Simulation summary

| Crystal | System | Theory | E_vac − E_VBM [eV] |
|---|---|---|---|
| Ba2SnO4 | (001) film, about 13 Å thick, with Pb for the outermost Ba | HSE06@PBE | 6.19 |
| hexagonal lanthanum oxysulfide | (11-20) facet, 8.0 Å thick layer | HSE06@PBE | 4.89 |